{"formula": "Ba3InTc2O9", "sg": "P63/mmc", "xc": "DFT (r2SCAN)", "energy above hull [meV/atom]": 9, "cohesive energy [eV/atom]": 5.48, "states at Fermi level [per eV per atom]": 0.41, "unenhanced Sommerfeld coefficient [mJ/(mol K²)]": 14.5, "density [g/cm³]": 6.80}
{"formula": "Au4Mg2Sr", "sg": "I4/mmm, #139", "xc": "DFT (r2SCAN)", "energy above hull [meV/atom]": 22, "cohesive energy [eV/atom]": 3.37, "states at Fermi level [per eV per atom]": 0.22, "unenhanced Sommerfeld coefficient [mJ/(mol K²)]": 3.57, "density [g/cm³]": 10.69, "formation energy with spin-orbit coupling [eV/atom]": -0.667}
{"formula": "Sc2CoNi", "sg": "Fm-3m", "xc": "DFT (r2SCAN)", "energy above hull [meV/atom]": 11, "cohesive energy [eV/atom]": 4.75, "states at Fermi level [per eV per atom]": 0.35, "unenhanced Sommerfeld coefficient [mJ/(mol K²)]": 3.24, "density [g/cm³]": 5.47}
{"formula": "Au5Sr6As", "sg": "Immm, #71", "xc": "DFT (r2SCAN)", "energy above hull [meV/atom]": 63, "cohesive energy [eV/atom]": 3.43, "states at Fermi level [per eV per atom]": 0.48, "unenhanced Sommerfeld coefficient [mJ/(mol K²)]": 13.7, "density [g/cm³]": 7.92, "formation energy with spin-orbit coupling [eV/atom]": -0.858}
{"formula": "Ir4MgGe6", "sg": "I-42m, #121", "xc": "DFT (r2SCAN)", "energy above hull [meV/atom]": 0.0, "cohesive energy [eV/atom]": 5.23, "states at Fermi level [per eV per atom]": 0.13, "unenhanced Sommerfeld coefficient [mJ/(mol K²)]": 3.3, "density [g/cm³]": 10.7, "formation energy with spin-orbit coupling [eV/atom]": -0.355}
{"formula": "Ru5CoSc2B2", "sg": "P4/mbm, #127", "xc": "DFT (r2SCAN)", "energy above hull [meV/atom]": 17, "cohesive energy [eV/atom]": 6.14, "states at Fermi level [per eV per atom]": 0.70, "unenhanced Sommerfeld coefficient [mJ/(mol K²)]": 16.4, "density [g/cm³]": 8.73}
{"formula": "ZnAg2La5", "sg": "I4/mcm, #140", "xc": "DFT (r2SCAN)", "energy above hull [meV/atom]": 36, "cohesive energy [eV/atom]": 3.55, "states at Fermi level [per eV per atom]": 1.18, "unenhanced Sommerfeld coefficient [mJ/(mol K²)]": 22.16, "density [g/cm³]": 6.88}
{"formula": "Mg2IrAg2", "sg": "I4/mmm", "xc": "DFT (r2SCAN)", "energy above hull [meV/atom]": 4, "cohesive energy [eV/atom]": 3.51, "states at Fermi level [per eV per atom]": 0.28, "unenhanced Sommerfeld coefficient [mJ/(mol K²)]": 3.25, "density [g/cm³]": 9.22, "formation energy with spin-orbit coupling [eV/atom]": -0.241}
{"formula": "AgBiO3 (silver bismuthate)", "sg": "C2/m, #12", "xc": "DFT (r2SCAN)", "energy above hull [meV/atom]": 60, "cohesive energy [eV/atom]": 3.40, "states at Fermi level [per eV per atom]": 0.08, "unenhanced Sommerfeld coefficient [mJ/(mol K²)]": 0.90, "density [g/cm³]": 7.92, "formation energy with spin-orbit coupling [eV/atom]": -0.570, "expt.": "AgBiO3 (ilmenite-type, R-3): density = 8.18 g/cm³ (296 K, from unit cell, neutron powder diffraction)"}
{"formula": "RhMnAs6", "sg": "C2/m, #12", "xc": "DFT (r2SCAN)", "energy above hull [meV/atom]": 42, "cohesive energy [eV/atom]": 3.55, "states at Fermi level [per eV per atom]": 0.30, "unenhanced Sommerfeld coefficient [mJ/(mol K²)]": 5.68, "density [g/cm³]": 6.48}
{"formula": "LaPt4In", "sg": "Cmmm", "xc": "DFT (r2SCAN)", "energy above hull [meV/atom]": 0.0, "cohesive energy [eV/atom]": 5.74, "states at Fermi level [per eV per atom]": 0.32, "unenhanced Sommerfeld coefficient [mJ/(mol K²)]": 4.50, "density [g/cm³]": 14.63, "formation energy with spin-orbit coupling [eV/atom]": -0.863}
{"formula": "Cr5Te2Se6", "sg": "C2/m, #12", "xc": "DFT (r2SCAN)", "energy above hull [meV/atom]": 21, "cohesive energy [eV/atom]": 3.57, "states at Fermi level [per eV per atom]": 0.21, "unenhanced Sommerfeld coefficient [mJ/(mol K²)]": 6.5, "density [g/cm³]": 5.77, "formation energy with spin-orbit coupling [eV/atom]": -0.709}
{"formula": "TcCePH", "sg": "P4/nmm, #129", "xc": "DFT (r2SCAN)", "energy above hull [meV/atom]": 19, "cohesive energy [eV/atom]": 4.93, "states at Fermi level [per eV per atom]": 0.69, "unenhanced Sommerfeld coefficient [mJ/(mol K²)]": 6.52, "density [g/cm³]": 7.11}
{"formula": "epsilon-Sn2Au", "xc": "DFT (r2SCAN)", "energy above hull [meV/atom]": 8, "cohesive energy [eV/atom]": 3.40, "states at Fermi level [per eV per atom]": 0.32, "unenhanced Sommerfeld coefficient [mJ/(mol K²)]": 2.28, "density [g/cm³]": 9.75, "formation energy with spin-orbit coupling [eV/atom]": -0.102, "expt.": "density = 10.168 g/cm³ (296.9 K, specific gravity of alloy at this composition), formation enthalpy = -10.14 kcal/mol (298.15 K)"}
{"formula": "TiTaAl2", "sg": "P4/mmm", "xc": "DFT (r2SCAN)", "energy above hull [meV/atom]": 32, "cohesive energy [eV/atom]": 5.32, "states at Fermi level [per eV per atom]": 0.53, "unenhanced Sommerfeld coefficient [mJ/(mol K²)]": 4.96, "density [g/cm³]": 7.25, "formation energy with spin-orbit coupling [eV/atom]": -0.366}
{"formula": "CaLa2YSb4", "sg": "P2/m", "xc": "r2SCAN+rVV10", "energy above hull [meV/atom]": 66, "cohesive energy [eV/atom]": 4.59, "states at Fermi level [per eV per atom]": 0.50, "unenhanced Sommerfeld coefficient [mJ/(mol K²)]": 9.36, "density [g/cm³]": 5.66, "formation energy with spin-orbit coupling [eV/atom]": -1.327}
{"formula": "LaMgGa2", "sg": "Pnma", "xc": "DFT (r2SCAN)", "energy above hull [meV/atom]": 24, "cohesive energy [eV/atom]": 3.44, "states at Fermi level [per eV per atom]": 0.42, "unenhanced Sommerfeld coefficient [mJ/(mol K²)]": 4.00, "density [g/cm³]": 5.36}
{"formula": "VRh6Pd", "sg": "P4/mmm", "xc": "DFT (r2SCAN)", "energy above hull [meV/atom]": 27, "cohesive energy [eV/atom]": 5.37, "states at Fermi level [per eV per atom]": 0.95, "unenhanced Sommerfeld coefficient [mJ/(mol K²)]": 17.92, "density [g/cm³]": 11.72}
{"formula": "MoTiP", "sg": "P-62m, #189", "xc": "DFT (r2SCAN)", "energy above hull [meV/atom]": 0.0, "cohesive energy [eV/atom]": 5.56, "states at Fermi level [per eV per atom]": 0.34, "unenhanced Sommerfeld coefficient [mJ/(mol K²)]": 2.43, "density [g/cm³]": 6.78}
{"formula": "Co2CaGeAs", "sg": "I4mm, #107", "xc": "DFT (r2SCAN)", "energy above hull [meV/atom]": 48, "cohesive energy [eV/atom]": 4.17, "states at Fermi level [per eV per atom]": 0.48, "unenhanced Sommerfeld coefficient [mJ/(mol K²)]": 5.60, "density [g/cm³]": 6.28}
{"formula": "AgRh2Zr2", "sg": "P4/mbm, #127", "xc": "DFT (r2SCAN)", "energy above hull [meV/atom]": 74, "cohesive energy [eV/atom]": 5.65, "states at Fermi level [per eV per atom]": 0.61, "unenhanced Sommerfeld coefficient [mJ/(mol K²)]": 7.20, "density [g/cm³]": 9.08}
{"formula": "AcPdSb", "sg": "P63/mmc", "xc": "r2SCAN+rVV10", "energy above hull [meV/atom]": 0.0, "cohesive energy [eV/atom]": 4.94, "states at Fermi level [per eV per atom]": 0.13, "unenhanced Sommerfeld coefficient [mJ/(mol K²)]": 0.90, "density [g/cm³]": 9.30, "formation energy with spin-orbit coupling [eV/atom]": -1.248}
{"formula": "Pd4RuY5", "sg": "P4/mmm, #123", "xc": "DFT (r2SCAN)", "energy above hull [meV/atom]": 19, "cohesive energy [eV/atom]": 5.13, "states at Fermi level [per eV per atom]": 0.47, "unenhanced Sommerfeld coefficient [mJ/(mol K²)]": 11.1, "density [g/cm³]": 7.68}
{"formula": "Zr2Ce5O12", "sg": "C2/m, #12", "xc": "r2SCAN+U", "energy above hull [meV/atom]": 37, "states at Fermi level [per eV per atom]": 0.84, "unenhanced Sommerfeld coefficient [mJ/(mol K²)]": 37.6, "density [g/cm³]": 6.15}
{"formula": "CoMnCe2Sb2O2", "sg": "Pm, #6", "xc": "DFT (r2SCAN)", "energy above hull [meV/atom]": 46, "cohesive energy [eV/atom]": 5.19, "states at Fermi level [per eV per atom]": 0.44, "unenhanced Sommerfeld coefficient [mJ/(mol K²)]": 8.24, "density [g/cm³]": 6.99, "formation energy with spin-orbit coupling [eV/atom]": -1.861}
{"formula": "Al4GaZn", "sg": "P21/m, #11", "xc": "DFT (r2SCAN)", "energy above hull [meV/atom]": 54, "cohesive energy [eV/atom]": 3.06, "states at Fermi level [per eV per atom]": 0.35, "unenhanced Sommerfeld coefficient [mJ/(mol K²)]": 4.86, "density [g/cm³]": 4.23}
{"formula": "ZnRh9Nb2", "sg": "P4/mmm, #123", "xc": "DFT (r2SCAN)", "energy above hull [meV/atom]": 19, "cohesive energy [eV/atom]": 5.72, "states at Fermi level [per eV per atom]": 0.69, "unenhanced Sommerfeld coefficient [mJ/(mol K²)]": 19.6, "density [g/cm³]": 11.46}
{"formula": "AlZn2Ag2", "sg": "C2/c, #15", "xc": "DFT (r2SCAN)", "energy above hull [meV/atom]": 13, "cohesive energy [eV/atom]": 2.49, "states at Fermi level [per eV per atom]": 0.22, "unenhanced Sommerfeld coefficient [mJ/(mol K²)]": 2.55, "density [g/cm³]": 7.97}
{"formula": "Zn8CuHf3", "sg": "R3m, #160", "xc": "DFT (r2SCAN)", "energy above hull [meV/atom]": 78, "cohesive energy [eV/atom]": 3.07, "states at Fermi level [per eV per atom]": 0.38, "unenhanced Sommerfeld coefficient [mJ/(mol K²)]": 10.7, "density [g/cm³]": 10.03, "formation energy with spin-orbit coupling [eV/atom]": -0.170}
{"formula": "La6P2NS3", "sg": "C2/m, #12", "xc": "r2SCAN+rVV10", "energy above hull [meV/atom]": 48, "cohesive energy [eV/atom]": 5.98, "states at Fermi level [per eV per atom]": 0.36, "unenhanced Sommerfeld coefficient [mJ/(mol K²)]": 10.2, "density [g/cm³]": 5.58}
{"formula": "MnHf6Sb2", "sg": "P-62m, #189", "xc": "DFT (r2SCAN)", "energy above hull [meV/atom]": 0.0, "cohesive energy [eV/atom]": 5.60, "states at Fermi level [per eV per atom]": 0.41, "unenhanced Sommerfeld coefficient [mJ/(mol K²)]": 8.73, "density [g/cm³]": 12.1, "formation energy with spin-orbit coupling [eV/atom]": -0.436}
{"formula": "SrRh2Zn9", "sg": "I41/amd", "xc": "DFT (r2SCAN)", "energy above hull [meV/atom]": 5, "cohesive energy [eV/atom]": 2.50, "states at Fermi level [per eV per atom]": 0.41, "unenhanced Sommerfeld coefficient [mJ/(mol K²)]": 11.5, "density [g/cm³]": 7.63}